Simulation summary

ScSe (space group P63/mmc) was studied in SevenNet-0 (machine-learned potential), where its unit cell volume (Z = 4) equals 166.2 Å³ and its volume per atom equals 20.77 Å³.

Within r2SCAN, GdCuO3 (space group R-3c) is found to have a unit cell volume (hexagonal axes) of 325.4 Å³, a number of formula units Z of 6 and a volume per atom of 10.85 Å³.

Within LDA+U, LuAg2In (space group I4/mmm) is found to have a unit cell volume (8 atoms) of 151.3 Å³.

Ba2FeTaO6 (space group Fm-3m) was studied in r2SCAN+rVV10 (remark: not the ground state), where its unit cell volume equals 529.5 Å³, its number of formula units Z equals 4 and its volume per atom equals 13.24 Å³.

Pt4GaAl3 (space group P4/mmm) was studied in r2SCAN, where its unit cell volume equals 116.0 Å³ and its number of formula units Z equals 1.

Within r2SCAN, KIrB (space group P63/mmc) is found to have a unit cell volume (Z = 2) of 114.5 Å³.

Within PBEsol, Zr2MoGe2 (space group P4/mbm) is found to have a unit cell volume of 174.5 Å³, a number of formula units Z of 2 and a volume per atom of 17.45 Å³.

Within PET-MAD-S 1.6+D3(BJ) (machine-learned potential), HfZrTi2S8 (space group P3m1) is found to have a unit cell volume of 249.7 Å³, a number of formula units Z of 1 and a volume per atom of 20.81 Å³.

Within r2SCAN, Dy3InN (space group Pm-3m) is found to have a unit cell volume (Z = 1) of 110.0 Å³ and a volume per atom of 22.00 Å³.

Ca2ScTaO6 (space group P4/mmm) was studied in r2SCAN, where its unit cell volume (10 atoms) equals 129.3 Å³.

Within PBEsol, CaLaZn4 (space group F-43m) is found to have a unit cell volume (Z = 4) of 472.0 Å³.

Mg2STe (space group R3m) was studied in SCAN+rVV10, where its unit cell volume (hexagonal axes) equals 329.2 Å³ and its number of formula units Z equals 3.

Co (space group Fm-3m) was studied in PW91, where its unit cell volume (4 atoms) equals 43.91 Å³.

MgV4O5 (space group C2/m) was studied in r2SCAN+U, where its unit cell volume equals 222.6 Å³, its number of atoms in the cell equals 20 and its volume per atom equals 11.13 Å³.

Li3LuSc2Te6 (space group P-31m) was studied in PBEsol, where its unit cell volume (Z = 1) equals 302.8 Å³.

Within PET-OMat-S (machine-learned potential), MgPb2Br5Cl (space group Cm) is found to have a unit cell volume of 606.5 Å³ and a number of atoms in the cell of 18.